DFT results

fergusonite lutetium tantalate (C2/c) by DFT (r2SCAN) → volume of the conventional unit cell 283.9 Å³, number of formula units Z 4
In (indium) (I4/mmm) by DFT (r2SCAN) → volume of the conventional unit cell 51.93 Å³, number of atoms in the cell 2
kieserite-type MgH2SeO5 (C2/c) by MACE-MPA-0 (machine-learned potential) → volume of the conventional unit cell (36 atoms) 405.6 Å³, volume per atom 11.27 Å³
Pd6BiSb3Se4 (Cm) by DFT-PBE → volume of the conventional unit cell 608.0 Å³, number of atoms in the cell 28
Cd2PbS2Te (I-4m2) by DFT (r2SCAN) → volume of the conventional unit cell 383.0 Å³, number of formula units Z 2
LaNiRhGe2 (P4/nmm) by DFT (r2SCAN) → volume of the conventional unit cell 176.6 Å³, number of formula units Z 2
TaNiGa (F-43m) by DFT-PBEsol → volume of the conventional unit cell 183.0 Å³, number of formula units Z 4
SrTiN2 (P4/nmm) by DFT-PBEsol → volume of the conventional unit cell (Z = 2) 113.9 Å³, volume per atom 14.24 Å³
BeZnTe2 (Pmc21) by DFT (r2SCAN) → volume of the conventional unit cell (Z = 2) 204.0 Å³, volume per atom 25.50 Å³
V2IrSi (Immm) by DFT (r2SCAN) → volume of the conventional unit cell (Z = 2) 102.7 Å³, volume per atom 12.84 Å³
La2SnS5 (Pbam) by r2SCAN+rVV10 → volume of the conventional unit cell 359.7 Å³, number of formula units Z 2
Fe4Pt3Mn (Pmmm) by HISS → volume of the conventional unit cell (Z = 1) 117.9 Å³